Calculated properties

ZnBeSe2 (space group Pna21, orthorhombic), 600 K | r²SCAN | cubic anharmonicity of the forces at classical thermal amplitudes as a percentage of the harmonic term: 26 | percent of heat-carrying phonon scattering due to four-phonon processes: 14 | off-diagonal contribution to lattice thermal conductivity in percent: 3